Computed values

compound; symmetry; functional; result
ordered MgS₀.₂Te₀.₈; R3m; PBEsol; unit cell volume (hexagonal axes, 30 atoms) 947.9 Å³
Sr₂TeS; P4/mmm; PET-OMAD-S (machine-learned potential); "volume of the unit cell 126.3 Å³; number of formula units Z 1"
Mg10GeBi; C2; PBE; volume of the unit cell (Z = 2) 550.3 Å³
BaMg2O3; Immm; HSE06; "unit cell volume 158.0 Å³; number of formula units Z 2"
RaCu₂O₂; I4₁/amd; r²SCAN; cell volume V (20 atoms) 349.2 Å³
MgNb₂C; Cm; HSE06; "conventional cell volume 126.4 Å³; number of atoms in the cell 8"
WS₂O; P4/mmm; SOGGA; "conventional cell volume 81.89 Å³; number of formula units Z 1; volume per atom 20.47 Å³"
α-VTeO₄; P2₁/c; r²SCAN+U+rVV10; cell volume V (Z = 4) 310.3 Å³
ScRhCoSi₂; F222; SevenNet-0 (machine-learned potential); unit cell volume (Z = 12) 884.6 Å³
Nb10Mo2Sb4H; P-4m2; r²SCAN; "cell volume 291.2 Å³; number of formula units Z 1"
LaPd₃Au₂; P6/mmm; r²SCAN; "unit cell volume 116.8 Å³; number of formula units Z 1"
InGaAlP₃; P3m1; MACE-MPA-0 (machine-learned potential); volume of the unit cell (Z = 1) 136.2 Å³